{"formula": "SrZn3Ag2", "sg": "P6/mmm", "xc": "AM05", "E_f [eV atom⁻¹]": -0.19}
{"formula": "Ti5In6", "sg": "Immm", "xc": "DFT-r2SCAN", "average Ti Bader charge [e]": 0.86, "average In Bader charge [e]": -0.72}
{"formula": "lithium niobite (LiNbO2)", "sg": "R3m", "case": "(01-111) surface, terminated by O over Nb, from the bulk band edges", "xc": "DFT-r2SCAN", "conduction band minimum below the vacuum level [eV]": 1.39}
{"formula": "Pb6S3SeTe2", "sg": "C2/m", "case": "+3.6% shear strain between [010] and [100]", "xc": "DFT-r2SCAN", "minimum optical phonon frequency ω_min at the Γ point (imaginary modes negative) [cm-1]": -42.09}
{"formula": "Zr6RuSb2", "sg": "P-62m", "xc": "DFT-r2SCAN", "Zr-4d N(EF) per eV per Zr atom": 1.08, "Ru-4d N(EF) per eV per Ru atom": 0.84, "Sb-5s N(EF) per eV per Sb atom": 0.009, "Sb-5p N(EF) per eV per Sb atom": 0.087}
{"formula": "Pd8CuSi2", "sg": "C2/m", "xc": "DFT-r2SCAN", "remark": "metallic, and in good metals electrons carry most of the heat", "ratio of bulk modulus to shear modulus": 4.14, "longitudinal elastic wave velocity (vl) [km/s]": 4.62, "transverse acoustic velocity [km/s]": 1.98, "average acoustic velocity [km/s]": 2.23, "Debye temp. [K]": 273, "lower limit of lattice thermal conductivity [W m-1 K-1]": 0.80}
{"formula": "8H-zinc monosulfide", "case": "point defect Cl_S, site 2b at 1/3 2/3 0.84, in the growth that favours it most", "xc": "r²SCAN with HSE06 band edges", "E_form (EF at midgap) [eV]": 0.26}
{"formula": "TiGeMoS4", "sg": "P3m1", "xc": "r²SCAN+rVV10", "density [g/cm3]": 4.33, "E_hull (compound itself excluded from the hull) [meV/atom]": 141, "crystal binding energy relative to isolated atoms [eV atom⁻¹]": 4.83, "density of states at the Fermi level [per eV per atom]": 0.33}
{"formula": "Ba2ZnHfS5", "sg": "Cmc21", "xc": "r²SCAN+rVV10 and r²SCAN", "position of the strongest Raman peak [cm-1]": 334, "strongest Raman peak area as % of total spectral area": 13, "scattering efficiency of the strongest Raman line [×10⁻⁹ per cm per sr]": 190, "total Raman scattering efficiency [×10⁻⁹ per cm per sr]": 1500, "directionally averaged high-frequency permittivity": 5.70}
{"formula": "CaGeSiO5", "sg": "C2/c", "case": "point defect Al_Si", "xc": "DFT-HSE06", "remark": "further charges may be stable", "(+1/0) charge transition level above the VBM [eV]": 0.50, "(+1/0) charge transition level below the CBM [eV]": 5.22, "(0/-1) charge transition level above the VBM [eV]": 0.83, "(0/-1) charge transition level below the CBM [eV]": 4.89}
{"formula": "LiZrRhPb", "sg": "F-43m", "xc": "rMS-RPBEl", "me* [m0]": 2.39}
{"formula": "dipotassium hexafluorostannate (K2SnF6)", "sg": "P-31m", "xc": "DFT-r2SCAN", "minimum optical phonon frequency ω_min at the Γ point (imaginary modes negative) [cm-1]": -44.24, "orientationally averaged electronic relative permittivity εr,∞": 1.905, "mean long-wavelength refractive index": 1.380, "linear birefringence (e-ray index minus o-ray index)": -0.005}